First-principles data

Crystal & Symmetry & Theory & Remark & Magnetic moment per formula unit [μB] \\
\hline
FeRh$_8$ & P$\bar{3}$m1 & r²SCAN & the magnetic order is undecided & 3.39 \\
lead(II) iodate (Pb(IO$_3$)$_2$) & Pbcn & r²SCAN+rVV10 & - & 0.00 \\
HoBr$_2$F & Cmcm, #63 & r²SCAN+rVV10 & 4f moments left out & 0.00 \\
Mn3Si & I4/mmm & r²SCAN & - & 1.09 \\
ClRbTl & Cmcm & r²SCAN+rVV10 & - & 0.00 \\
HfMg$_2$Nb$_6$O$_{11}$ & P$\bar{3}$m1 & r²SCAN & - & 0.00 \\
Ba$_2$FeO$_6$Zr & R$\bar{3}$m & r²SCAN+U & - & 4.0 \\
SrBe3O4 & P6322 & r²SCAN & - & 0.00 \\
PbCl2-type tin(II) chloride & - & r²SCAN+rVV10 & - & 0.00 \\
GaGe$_3$Mn$_4$ & R3 & r²SCAN & other calculations of this phase find no net moment & 10.34 \\
N$_2$SZr$_3$ & P6$_3$/mmc & r²SCAN+rVV10 & - & 0.00 \\
NiRb$_2$S$_2$ & Immm & r²SCAN+rVV10 & - & 0.00 \\
tetragonal tungsten bronze Ba$_3$O$_{15}$Ta$_5$ & - & r²SCANh & - & 0.00 \\
Mn2CrSbO6 & P21/c & r²SCAN+U & - & 0.00 \\
InS$_6$Ta$_3$ & P$\bar{6}$2m & r²SCAN & - & 0.00 \\
AgInMg$_2$Te$_4$ & I$\bar{4}$2m & PBEsol & - & 0.00 \\
AgBiCuO$_4$ & P$\bar{1}$ & r²SCAN & another spin order may be lower & 0.84 \\
Ca$_8$In$_{15}$O$_{32}$Sb & R$\bar{3}$m & r²SCANh & - & 0.00 \\
CrRuV$_4$ & P3m1 & r²SCAN & - & 0.00 \\
CuNTa$_2$ & P6$_3$/mmc & r²SCAN & - & 0.00 \\
TmHf5NiTe2 & Amm2 & r²SCAN & 4f moments left out & 0.00 \\
Co$_2$Fe & C2/c & vdW-DF2 & another spin order may be lower & 5.62 \\
sulvanite-type Cu$_3$NbTe$_4$ & - & r²SCAN+rVV10 & - & 0.00 \\
LiTaNbS4 & P2/m & LDA & - & 0.00 \\
Er2PdSn6 & Cmmm & r²SCAN & 4f moments left out & 0.00 \\
CoCu$_2$SnTe$_4$ & C2 & TPSS & - & 0.00 \\
CrH$_6$LiTl$_2$ & P$\bar{3}$m1 & MS2 & another spin order may be lower & 3.0 \\
PdMn & P4/mmm & LAK & - & 0.00 \\
Ni$_3$Pd & R$\bar{3}$m & PBEsol & - & 2.18 \\
F$_6$InV & Imma & r²SCAN+U & - & 0.00 \\
MoO$_8$Ti$_2$Zn & P2/c & r²SCANh & - & 0.00 \\
AlCuMnZn & P4mm & LDA & another spin order may be lower & 2.35 \\